Calculated properties

Within HSE06 hybrid DFT, Ag1 Ba1 F1 Te1 (P4/nmm) is found to have a theoretical least direct gap of 2.52 eV, a theoretical band gap with spin-orbit coupling of 2.27 eV and a theoretical least direct gap with spin-orbit coupling of 2.27 eV. Within r2SCAN meta-GGA, Al3 As6 Ga4 In1 Sb2 (Cm) (-1.2% uniaxial strain along [100]) is found to have a theoretical smallest direct gap of 0.542 eV. Within r2SCAN meta-GGA, Au1 Cu1 Sr1 (P6̄m2) is found to have an interband ε2 (0.5 eV) of 39, an interband ε2 (0.75 eV) of 24, an interband ε2 (1 eV) of 8.1, an interband ε2 (1.25 eV) of 6.0, an interband ε2 (1.5 eV) of 16 and an interband ε2 (2 eV) of 11. Al1 Li1 O8 W2 (P3̄m1) was studied in HSE06 hybrid DFT, where its volume equals 13.0 Å³/atom. Al(111) on a SiC(112̄0) (4H structure) substrate was studied in r2SCAN+rVV10, where its spacing equals 2.16 Å. RhAu2Zn6 (C2/m) was studied in r2SCAN meta-GGA, where its resistivity times mean free path along worst axis equals 16.0 ×10⁻¹⁶ Ω m². Ag3 K1 S4 Ti1 (P4̄3m) was studied in r2SCAN+rVV10 shifted to the HSE06 gap, where its refractive index at long wavelengths equals 2.26, its electronic permittivity equals 5.10, its refractive index at 589 nm equals 2.41, its onset of direct absorption at 1 per μm equals 3.05 eV, its theoretical onset above band gap equals 0.56 eV and its onset of direct absorption at 10 per μm equals 3.35 eV. Within r2SCAN meta-GGA, Br3 C1 Li1 N2 Sr2 (Fd3̄m) is found to have an energy above hull of 0.0 meV/atom, a cohesive energy of 4.60 eV/atom and a density of 3.92 g/cm³. Within r2SCAN+U, Cs2 Cu1 F6 Tl1 (I4/mmm) is found to have a field gradient Vzz (Cu) of -20.8 ×10²¹ V/m², a field gradient's asymmetry (Cu) of 0.00, a quadrupole coupling size (Cu) of 110 MHz and a highest NQR line (Cu) of 55.2 MHz. Within r2SCAN meta-GGA, NaGe2N3 (Cmc21) (at 300 K) is found to have a cubic forces at classical thermal displacements percent of harmonic of 14, a four phonon percent of heat carrying phonons scattering of 6 and a tunnelling percent of conductivity of 1. Ga9 La3 Rh2 (Immm) was studied in r2SCAN meta-GGA, where its interband ε2 (0.5 eV) equals 39, its interband ε2 (0.75 eV) equals 27, its interband ε2 (1 eV) equals 35, its interband ε2 (1.25 eV) equals 36, its interband ε2 (1.5 eV) equals 35 and its interband ε2 (2 eV) equals 25. Within r2SCAN meta-GGA, a (111)-oriented surface of Hf1 Si1 V1 (P4/nmm) is found to have a work function of 4.41 eV. Antisite N on the Si sublattice in C1 N4 Si2 (Aea2) (in equilibrium with the phases into which the crystal would decompose) was studied in r2SCAN with HSE06 band edges, where its formation energy with Fermi level in mid gap equals 6.50 eV. Al1 As3 Ga1 In4 N3 (Cm) (at 10 GPa) was studied in optB88-vdW, where its density of states within about 0.4 eV of the Fermi level equals 0.155 states/eV per atom. Co2 La1 N1 P1 (Cmcm) was studied in r2SCAN meta-GGA, where its interband ε2 (3 eV) equals 9.7 and its interband ε2 (5 eV) equals 7.2. Within r2SCAN meta-GGA, Ni12 W1 Zn3 (P4/mmm) is found to have a states at the Fermi level per eV per atom of its element (W 5d) of 0.44, a states at the Fermi level per eV per atom of its element (Ni 3d) of 0.62 and a states at the Fermi level per eV per atom of its element (Zn 3d) of 0.016. Cs2Zr(PO4)2 (P-3m1) was studied in r2SCAN meta-GGA, where its elastic constant (C11) equals 126 GPa, its elastic constant (C12) equals 50.7 GPa, its elastic constant (C13) equals 31.6 GPa, its elastic constant (C33) equals 60.1 GPa, its elastic constant (C44) equals 10.1 GPa and its elastic constant (C14) equals 2.7 GPa. Within r2SCAN meta-GGA, Ga4 La1 Zn1 (P6/mmm) is found to have an absorption of a small sphere in water (400 to 700 nm) of 11 μm²/μm³ and an absorption of a small sphere in water (700 to 1350 nm) of 2.6 μm²/μm³. CaPtAl6 (P4/mmm) was studied in r2SCAN meta-GGA, where its mean Bader basin volume (Ca) equals 14.9 Å³, its mean Bader basin volume (Pt) equals 38.6 Å³ and its mean Bader basin volume (Al) equals 16.4 Å³. Within HSE06 hybrid DFT, Ga1 Gd3 Mn1 S7 (P6₃) is found to have a theoretical least direct gap of 2.87 eV. C₆H₁₀Br₂HgN₂S₄ (P1̄) (at 6 GPa) was studied in HSE06+D3, where its theoretical band gap equals 3.75 eV. In₂TiO₅ (indium titanate) (Cmcm) was studied in r2SCAN meta-GGA, where its shear modulus equals 54.9 GPa, its Young's modulus equals 149 GPa, its Poisson ratio equals 0.35, its density equals 5.56 g/cm³, its hydrostatic bulk modulus equals 169 GPa and its universal anisotropy index equals 0.90. Measurements on In2TiO5 (Pnma) find a density of 6280 kg/m³. Within DFT (PBEsol), Fe2 O7 Sb2 (C2/m) (on the lattice of Fe2As2O7) is found to have a lowest optical phonon at the zone centre (negative if imaginary) of -158.5 cm⁻¹. Within HSE06 hybrid DFT, a substitutional W impurity at the Hf site adjacent to a substitutional Y impurity at the Hf site in monoclinic hafnium(IV) oxide (P2₁/c) is found to have a transition level above valence band (+1/0) of 3.05 eV, a transition level below conduction band (+1/0) of 2.64 eV, a transition level above valence band (0/-1) of 3.71 eV, a transition level below conduction band (0/-1) of 1.98 eV, a transition level above valence band (-1/-2) of 5.16 eV and a transition level below conduction band (-1/-2) of 0.53 eV. Ga3 Hf3 Rh2 (P6̄2m) was studied in r2SCAN meta-GGA, where its volume equals 17.6 Å³/atom. Ba2 F1 N2 (C2/c) (-2% biaxial strain in the (001) plane) was studied in PET-MAD-S 1.6 (machine-learned potential), where its volume equals 20.7 Å³/atom. Within HSE06 hybrid DFT, wolframite-type gallium orthotantalate (P2/c) (+2% biaxial strain in the (001) plane) is found to have a mean electron effective mass of 0.85 m_e. O6 Se2 Te1 (R3) was studied in HSE06 hybrid DFT, where its electronic permittivity equals 4.54, its refractive index equals 2.13, its birefringence equals 0.314, its reflectance below the gap equals 0.130 and its electronic polarisability equals 17.9 Å³ per formula unit. Within r2SCAN meta-GGA, In1 Pd4 Sc3 (R3̄m) is found to have a resistivity times mean free path along worst axis of 14.5 ×10⁻¹⁶ Ω m². Within a learned potential, amorphous Si53Al38Ti9 oxynitride with 32% N is found to have a density of 2.793 g/cm³, a number density of 80.627 atoms/nm³ and a mean coordination of the cations of 4.180. Ba2 Li2 S5 Th1 (C2/m) was studied in r2SCAN+rVV10, where its electron mass (along b) equals 0.44 m_e, its electron mass (at 10° from a) equals 0.60 m_e and its electron mass (at 10° from the normal to the ab plane) equals 1.1 m_e. Within r2SCAN with spin–orbit coupling, anti-K2NiF4-type K₄OBr₂ is found to have a undoped conductivity over relaxation time (900 K) of 0.0020 ×10¹⁸ per Ω m s.